Computed values

Formula & Symmetry & Functional & Result \\
\hline
tetragonal Ca2 Mg1 N4 Np1 & No. 139 & DFT-r2SCAN & mean force-constant self-term for Ca 176 N/m; mean force-constant self-term for Mg 72 N/m; mean force-constant self-term for Np 514 N/m; mean force-constant self-term for N 163 N/m \\
monoclinic Ba1 O2 & No. 15 & DFT-r2SCAN & mean force-constant self-term for Ba 105 N/m; mean force-constant self-term for O 175 N/m \\
monoclinic Cu3 Ge1 O10 P2 & No. 11 & DFT-r2SCAN & mean force-constant self-term for Cu 201 N/m; mean force-constant self-term for Ge 580 N/m; mean force-constant self-term for P 973 N/m; mean force-constant self-term for O 338 N/m \\
wurtzite CoO & No. 186 & r2SCAN+U & mean force-constant self-term for Co 188 N/m; mean force-constant self-term for O 199 N/m \\
rhombohedral B6 Ga1 O18 Sr6 Y1 & No. 148 & DFT-r2SCAN & mean force-constant self-term for Sr 117 N/m; mean force-constant self-term for Y 242 N/m; mean force-constant self-term for Ga 268 N/m; mean force-constant self-term for B 620 N/m; mean force-constant self-term for O 304 N/m \\
orthorhombic Ba1 Hf1 S3 & No. 62 & DFT-r2SCAN & mean force-constant self-term for Ba 57 N/m; mean force-constant self-term for Hf 166 N/m; mean force-constant self-term for S 107 N/m \\
rhombohedral S2 Zr1 & No. 166 & r2SCAN+rVV10 & mean force-constant self-term for Zr 173 N/m; mean force-constant self-term for S 127 N/m \\
orthorhombic N4 P2 Sn1 & No. 35 & DFT-r2SCAN & mean force-constant self-term for Sn 144 N/m; mean force-constant self-term for P 769 N/m; mean force-constant self-term for N 439 N/m \\
green phase BaHo₂CuO₅ & - & DFT-r2SCAN & mean force-constant self-term for Ba 99 N/m; mean force-constant self-term for Ho 249 N/m; mean force-constant self-term for Cu 212 N/m; mean force-constant self-term for O 153 N/m \\
Ni2MnSnO6 & R3 & r2SCAN+U & mean force-constant self-term for Ni 217 N/m; mean force-constant self-term for Mn 405 N/m; mean force-constant self-term for Sn 391 N/m; mean force-constant self-term for O 221 N/m \\
orthorhombic O2 Sr1 Zn1 & No. 62 & DFT-r2SCAN & mean force-constant self-term for Sr 127 N/m; mean force-constant self-term for Zn 178 N/m; mean force-constant self-term for O 147 N/m \\
triclinic Cr1 Mn1 O12 V4 & No. 1 & r2SCAN+U & mean force-constant self-term for Mn 143 N/m; mean force-constant self-term for Cr 284 N/m; mean force-constant self-term for V 666 N/m; mean force-constant self-term for O 230 N/m \\
rhombohedral Ca1 O3 Zr1 & No. 161 & DFT-r2SCAN & mean force-constant self-term for Ca 130 N/m; mean force-constant self-term for Zr 365 N/m; mean force-constant self-term for O 177 N/m \\
BaSrCa2Sb2O & I4mm & r2SCAN+rVV10 & mean force-constant self-term for Ba 71 N/m; mean force-constant self-term for Sr 62 N/m; mean force-constant self-term for Ca 88 N/m; mean force-constant self-term for Sb 80 N/m; mean force-constant self-term for O 80 N/m \\
triclinic As1 Cu2 Fe1 O6 & No. 1 & r2SCAN+U & mean force-constant self-term for Cu 192 N/m; mean force-constant self-term for Fe 205 N/m; mean force-constant self-term for As 452 N/m; mean force-constant self-term for O 210 N/m \\
monoclinic ordered BaI₁.₅Br₀.₅ & No. 12 & r2SCAN+rVV10 & mean force-constant self-term for Ba 59 N/m; mean force-constant self-term for I 36 N/m; mean force-constant self-term for Br 43 N/m \\
tetragonal Mn₃Ge & - & DFT-r2SCAN & mean force-constant self-term for Mn 146 N/m; mean force-constant self-term for Ge 149 N/m \\
orthorhombic Al2 O5 Ti1 & No. 36 & DFT-r2SCAN & mean force-constant self-term for Al 306 N/m; mean force-constant self-term for Ti 446 N/m; mean force-constant self-term for O 272 N/m \\
monoclinic Al2 Cl8 Ni1 & No. 15 & r2SCAN+U+rVV10 & mean force-constant self-term for Ni 112 N/m; mean force-constant self-term for Al 261 N/m; mean force-constant self-term for Cl 105 N/m \\
monoclinic O7 Si2 Y2 & No. 11 & DFT-r2SCAN & mean force-constant self-term for Y 224 N/m; mean force-constant self-term for Si 751 N/m; mean force-constant self-term for O 303 N/m \\
R-Nb₂O₅ & - & DFT-r2SCAN & mean force-constant self-term for Nb 536 N/m; mean force-constant self-term for O 234 N/m \\
tetragonal Cr2 O4 Ti1 & No. 141 & r2SCAN+U & mean force-constant self-term for Cr 218 N/m; mean force-constant self-term for Ti 503 N/m; mean force-constant self-term for O 212 N/m \\
GaAl7N8 & Cm & DFT-r2SCAN & mean force-constant self-term for Ga 320 N/m; mean force-constant self-term for Al 350 N/m; mean force-constant self-term for N 343 N/m \\
FeB-type HfSi & No. 62 & DFT-r2SCAN & mean force-constant self-term for Hf 212 N/m; mean force-constant self-term for Si 199 N/m \\
tetragonal W₅Si₃ & - & DFT-r2SCAN & mean force-constant self-term for W 249 N/m; mean force-constant self-term for Si 224 N/m \\
spinel Y₂MgTe₄ & - & r2SCAN+rVV10 & mean force-constant self-term for Y 103 N/m; mean force-constant self-term for Mg 70 N/m; mean force-constant self-term for Te 85 N/m \\
B2 ScIr & No. 221 & DFT-r2SCAN & mean force-constant self-term for Sc 169 N/m; mean force-constant self-term for Ir 167 N/m \\
NASICON-type TlZr₂(PO₄)₃ & - & DFT-r2SCAN & mean force-constant self-term for Tl 27 N/m; mean force-constant self-term for Zr 388 N/m; mean force-constant self-term for P 1005 N/m; mean force-constant self-term for O 344 N/m \\
Cs3Al2F9 & P63/mmc & DFT-r2SCAN & mean force-constant self-term for Cs 39 N/m; mean force-constant self-term for Al 403 N/m; mean force-constant self-term for F 133 N/m \\
cubic Am2 Ge2 O7 & No. 227 & DFT-r2SCAN & mean force-constant self-term for Am 261 N/m; mean force-constant self-term for Ge 325 N/m; mean force-constant self-term for O 200 N/m \\
rhombohedral Fe1 Ni2 O6 Pd1 & No. 146 & r2SCAN+U & mean force-constant self-term for Ni 240 N/m; mean force-constant self-term for Fe 204 N/m; mean force-constant self-term for Pd 523 N/m; mean force-constant self-term for O 196 N/m \\
monoclinic Mo1 O6 Ti1 Zr1 & No. 7 & r2SCAN+U & mean force-constant self-term for Zr 300 N/m; mean force-constant self-term for Ti 283 N/m; mean force-constant self-term for Mo 396 N/m; mean force-constant self-term for O 201 N/m \\